Simulation summary

Al2SeSCl2 (P-1); revTPSS (remark: doubtful: it includes the strain energy of another functional's geometry); E_mix (ref. AlSCl and AlSeCl, both C2/m) 0.428 meV/atom